{"compound": "Ga4In2PSb5", "space_group": "P3m1", "system": "Sn substituting for Sb (Sn_Sb) (site 2 of 5), 5% Sn", "method": "PBE0", "remark": "doubtful", "net spin moment of the cell [μB]": 0.500, "largest spin moment on one atom [μB]": 0.054}
{"compound": "lithium niobite (LiNbO2)", "system": "Ni substituting for Nb (Ni_Nb), 1 in 8", "method": "RS-DDH", "remark": "doubtful: the moment doesn't fit the electron count, so bands are partly filled on this k-mesh", "net spin moment of the cell [μB]": 1.5, "largest spin moment on one atom [μB]": 1.049}
{"compound": "scheelite-type strontium tungsten oxide", "system": "Lu substituting for Sr (Lu_Sr), 25% Lu", "method": "MS-PBEl", "net spin moment of the cell [μB]": 1}
{"compound": "H6Cu3ZnO6Cl2", "space_group": "P-3m1", "system": "neutral O vacancy, 36-atom cell", "method": "vdW-DF2", "net spin moment of the cell [μB]": 4.003, "largest spin moment on one atom [μB]": 0.624}
{"compound": "LiLuSTe", "space_group": "P3m1", "system": "I substituting for Te (I_Te), 1 in 9", "method": "AM05", "remark": "doubtful: the moment doesn't fit the electron count, so bands are partly filled on this k-mesh", "net spin moment of the cell [μB]": 0.623, "largest spin moment on one atom [μB]": 0.035}
{"compound": "triclinic cupric tungstate", "system": "Hf substituting for Cu (Hf_Cu), 1 in 4", "method": "r2SCAN+rVV10", "remark": "not the ground state", "net spin moment of the cell [μB]": 1, "largest spin moment on one atom [μB]": 0.362}
{"compound": "silver copper vanadium selenide (AgCu2VSe4)", "space_group": "P-42m", "system": "neutral Ag on the vanadium site (Ag_V), 32-atom cell", "method": "PBEsol+U", "remark": "doubtful: the moment doesn't fit the electron count, so bands are partly filled on this k-mesh", "net spin moment of the cell [μB]": 2.297, "largest spin moment on one atom [μB]": 0.423}
{"compound": "Br6PoRb2", "space_group": "I4/m", "system": "Te substituting for Br (Te_Br) (3-fold site), 1 in 24", "method": "DFT-PBEsol", "net spin moment of the cell [μB]": 1, "largest spin moment on one atom [μB]": 0.478}
{"compound": "Hf2TiGeO8", "space_group": "P2/m", "system": "neutral F interstitial, 24-atom cell", "method": "DFT-PBEsol", "net spin moment of the cell [μB]": 1, "largest spin moment on one atom [μB]": 0.304}
{"compound": "α-PbO2-type SnO2", "system": "Re substituting for Sn, 1 in 8", "method": "AM05", "net spin moment of the cell [μB]": 2.969}
{"compound": "Mg-Ti-Cu compound MgTiCu4", "space_group": "P4/mmm", "system": "neutral Ti vacancy defect (Vac_Ti), 24-atom cell", "method": "MS1", "remark": "doubtful", "net spin moment of the cell [μB]": 1.406}
{"compound": "In3AlSe6", "space_group": "Cm", "system": "Sn substituting for In (4-fold site), 1 in 12", "method": "rVV10", "remark": "doubtful", "net spin moment of the cell [μB]": 0.302, "largest spin moment on one atom [μB]": 0.039}
{"compound": "silver chromium tantalum sulfide (Ag2Cr3TaS8)", "space_group": "P2/m", "system": "neutral interstitial H (H_i), 28-atom cell", "method": "r2SCAN+rVV10", "remark": "not the ground state", "net spin moment of the cell [μB]": 19, "largest spin moment on one atom [μB]": 2.890}
{"compound": "2H-ScCuO2", "space_group": "P63/mmc", "system": "V substituting for Cu, 25% V", "method": "r2SCAN-L", "remark": "doubtful: the moment doesn't fit the electron count, so bands are partly filled on this k-mesh", "net spin moment of the cell [μB]": 2.12, "largest spin moment on one atom [μB]": 1.766}
{"compound": "trigonal Fe3B7O13Cl boracite", "system": "neutral B vacancy defect (Vac_B) (site 3 of 3), 48-atom cell", "method": "DFT (LDA)", "net spin moment of the cell [μB]": 27, "largest spin moment on one atom [μB]": 3.338}
{"compound": "Li2MgCoF6", "space_group": "R3", "system": "Na substituting for Li (6-fold site), 1 in 8", "method": "DFT-PBEsol", "net spin moment of the cell [μB]": 12, "largest spin moment on one atom [μB]": 2.622}